Calculated properties

monoclinic Mn4LuBaO7 in Cc, no. 9 was studied in PBE+U, where its conventional cell volume (52 atoms) equals 754.0 Å³.
ThTeF2 in Pmc21 was studied in r²SCAN+D4, where its unit cell volume equals 185.0 Å³ and its number of formula units Z equals 2.
monoclinic Al2PaYC3 in P2/m, no. 10 was studied in DFT (r2SCAN), where its cell volume equals 200.8 Å³ and its number of atoms in the cell equals 14.
L11 NiCu was studied in DFT-PBEsol, where its cell volume (hexagonal axes) equals 64.51 Å³, its number of atoms in the cell equals 6 and its volume per atom equals 10.75 Å³.
orthorhombic ZnMg2O3 in Immm, no. 71 was studied in CHGNet 0.3.0+D3(BJ) (machine-learned potential), where its unit-cell volume (Z = 2) equals 114.1 Å³.
trigonal ZrLiCsF6 in P312, no. 149 was studied in PET-MAD-S 1.6 (machine-learned potential), where its conventional cell volume equals 166.5 Å³, its number of formula units Z equals 1 and its volume per atom equals 18.50 Å³.
Within PET-OMat-S (machine-learned potential), tetragonal CuAu2Ta in P4/mmm, no. 123 is found to have a volume of the unit cell (4 atoms) of 65.10 Å³.
α-Sr2V2O7 in P-1 was studied in DFT (r2SCAN), where its cell volume equals 640.2 Å³ and its number of formula units Z equals 4.
K2B2S5 in Pnma was studied in r²SCAN+rVV10, where its conventional cell volume equals 879.8 Å³ and its number of formula units Z equals 4.
cubic AlZrSr2O6 in Fm-3m, no. 225 was studied in DFT (LDA), where its unit cell volume equals 478.1 Å³ and its number of atoms in the cell equals 40.
Within PBE0, calcite lutetium orthoborate in R-3c, no. 167 is found to have a unit cell volume (hexagonal axes, Z = 6) of 341.1 Å³.
Within PET-OMAD-S (machine-learned potential), tetragonal In4Ag in I4/m, no. 87 is found to have a unit cell volume of 232.6 Å³ and a number of atoms in the cell of 10.
orthorhombic Mg3B5C in Amm2, no. 38 was studied in DFT-PBE, where its volume of the conventional unit cell (18 atoms) equals 166.0 Å³.
Within DFT (r2SCAN), tetragonal AuPtTaMg in P4/nmm, no. 129 is found to have a cell volume (8 atoms) of 133.7 Å³ and a volume per atom of 16.71 Å³.
Within HISS+SOC, V3TaN in Pm-3m is found to have a volume of the conventional unit cell (5 atoms) of 62.87 Å³.
Within PET-OMat-S (machine-learned potential), monoclinic MnAsSe in P21/c, no. 14 is found to have a unit cell volume of 201.1 Å³ and a number of atoms in the cell of 12.
antiperovskite SnBa3O was studied in DFT (LDA), where its unit-cell volume equals 152.7 Å³ and its number of atoms in the cell equals 5.
cubic columbium (Nb) in Pm-3n, no. 223 was studied in hybrid DFT (HSE06), where its unit cell volume (8 atoms) equals 147.1 Å³.
tetragonal InY2Ge2 in P4/mbm, no. 127 was studied in DFT-PBE, where its unit cell volume equals 231.6 Å³, its number of atoms in the cell equals 10 and its volume per atom equals 23.16 Å³.
Within DFT (r2SCAN), trigonal BaBAsO5 in P3121, no. 152 is found to have a cell volume (Z = 3) of 330.7 Å³.
monoclinic W2BaCs2O8 in C2/c, no. 15 was studied in DFT (r2SCAN), where its volume of the unit cell (52 atoms) equals 1044 Å³ and its volume per atom equals 20.07 Å³.
tetragonal AgCuBeGeTe4 in I-4, no. 82 was studied in DFT-PBEsol, where its cell volume V (Z = 2) equals 424.6 Å³ and its volume per atom equals 26.54 Å³.
Within DFT-PBEsol, Ba2SrSnSe3S in Pm is found to have a volume of the unit cell of 247.0 Å³ and a number of formula units Z of 1.
Within DFT (r2SCAN), monoclinic WTaNaN4 in Pm, no. 6 is found to have a volume of the unit cell (Z = 2) of 187.9 Å³ and a volume per atom of 13.42 Å³.
orthorhombic titanium (Ti) in Cmcm, no. 63 was studied in EAM (force field), where its conventional cell volume (4 atoms) equals 71.47 Å³.
Within DFT (r2SCAN), TiNbCN in I41md is found to have a unit cell volume of 167.1 Å³ and a number of formula units Z of 4.
triclinic NICl in P-1, no. 2 was studied in rVV10, where its unit-cell volume (6 atoms) equals 182.1 Å³.
tetragonal Nb5Ca3Ba8O24 in I4/mmm, no. 139 was studied in DFT (r2SCAN), where its unit cell volume (Z = 2) equals 1196 Å³.
BaAg2SiS3Se in P1 was studied in HISS (remark: doubtful), where its volume of the conventional unit cell (Z = 1) equals 191.2 Å³.
hexagonal Zr5GeSb3 in P63/mcm, no. 193 was studied in DFT (r2SCAN), where its conventional cell volume (Z = 2) equals 381.6 Å³.
Within DFT (LDA), ZrTiS4Br4 in C2 is found to have a volume of the conventional unit cell of 471.9 Å³, a number of formula units Z of 2 and a volume per atom of 23.59 Å³.
CuAu-ordered AlGaAs2 was studied in DFT (LDA), where its unit cell volume equals 88.92 Å³ and its number of formula units Z equals 1.